Computed values

Tl3BiI4Br2 (C2, No. 5) by r2SCAN+rVV10 -> electrons per atom (filled shells, I 5p) 5.2, band centre from the valence band top (filled shells, I 5p) -1.63 eV, electrons per atom (filled shells, Br 4p) 5.4, band centre from the valence band top (filled shells, Br 4p) -2.24 eV
HfAuB (Cmcm, No. 63) by r2SCAN -> electrons per atom (filled shells, Hf 5d) 3.1, band centre from the Fermi level (filled shells, Hf 5d) -3.27 eV, electrons per atom (filled shells, Au 5d) 9.5, band centre from the Fermi level (filled shells, Au 5d) -5.33 eV, electrons per atom (filled shells, B 2p) 2.6, band centre from the Fermi level (filled shells, B 2p) -4.35 eV
RbNaHfS3 (C2/c) by r2SCAN+rVV10 -> electrons per atom (filled shells, Rb 4p) 6.0, band centre from the valence band top (filled shells, Rb 4p) -10.00 eV, electrons per atom (filled shells, Hf 5d) 2.6, electrons per atom (filled shells, S 3p) 4.9, band centre from the valence band top (filled shells, S 3p) -1.72 eV
FeSnF6 (P-1) by r2SCAN+U -> electrons per atom (filled shells, F 2p) 5.6, band centre from the valence band top (filled shells, F 2p) -5.31 eV
Ga3PTe3 (Cm) by r2SCAN+rVV10 -> electrons per atom (filled shells, Ga 4s) 1.1, band centre from the valence band top (filled shells, Ga 4s) -7.95 eV, electrons per atom (filled shells, Ga 4p) 1.9, electrons per atom (filled shells, P 3p) 3.7, band centre from the valence band top (filled shells, P 3p) -4.34 eV, electrons per atom (filled shells, Te 5s) 1.7
Mg2Pt5GaB2 (P4/mbm, No. 127) by r2SCAN -> electrons per atom (filled shells, Pt 5d) 9.0, band centre from the Fermi level (filled shells, Pt 5d) -4.51 eV, electrons per atom (filled shells, Ga 4s) 1.2, band centre from the Fermi level (filled shells, Ga 4s) -8.16 eV, electrons per atom (filled shells, Ga 4p) 2.6, band centre from the Fermi level (filled shells, Ga 4p) -4.55 eV
Ho6FeSb2 (P-62m, No. 189) by r2SCAN+rVV10 -> electrons per atom (filled shells, Sb 5p) 3.8, band centre from the Fermi level (filled shells, Sb 5p) -3.13 eV
Pd2InSi (Pmmn, No. 59) by r2SCAN -> electrons per atom (filled shells, Si 3p) 2.6, band centre from the Fermi level (filled shells, Si 3p) -4.29 eV
Ca4Al2N (I4_1/amd, No. 141) by r2SCAN -> electrons per atom (filled shells, Al 3p) 3.0, band centre from the Fermi level (filled shells, Al 3p) -1.30 eV, electrons per atom (filled shells, N 2p) 4.9, band centre from the Fermi level (filled shells, N 2p) -2.26 eV
C8H20NiO4P2S4 (P2_1/c, No. 14) by r2SCAN+rVV10 -> electrons per atom (filled shells, P 3p) 1.3, band centre from the valence band top (filled shells, P 3p) -6.45 eV, electrons per atom (filled shells, O 2p) 4.4, band centre from the valence band top (filled shells, O 2p) -5.68 eV, electrons per atom (filled shells, S 3p) 4.5, band centre from the valence band top (filled shells, S 3p) -3.17 eV
K2Cr2GeSe6 (C2/m, No. 12) by r2SCAN+rVV10 -> electrons per atom (filled shells, Ge 4p) 2.2, electrons per atom (filled shells, Se 4p) 4.7, band centre from the valence band top (filled shells, Se 4p) -2.37 eV
V6IrGe (Pm-3, No. 200) by r2SCAN -> electrons per atom (filled shells, Ge 4p) 3.2, band centre from the Fermi level (filled shells, Ge 4p) -3.99 eV